Compound, Symmetry, lab value, Theory, Remark, Bulk modulus B [GPa]
La2Ni3ZnGa4, P-4m2, -, r²SCAN, -, 100
Ta2ZrVN4, P4mm, -, MACE-MPA-0 (machine-learned potential), not the ground state, 304
Sc2MgTi, P4/mmm, -, r²SCAN, -, 58
Ti3WAlCo, Amm2, -, PET-OMat-S (machine-learned potential), -, 139
Ba2GaSnP, P2_1/m, -, r2SCAN+rVV10, -, 33
YbTe (ytterbium monotelluride), Fm-3m, bulk modulus = 46 GPa (298 K), HSE, -, 38
YRu2GeC, Cmcm, -, r²SCAN, -, 181
mullite-type YMn2O5, -, -, r2SCAN+U, -, 175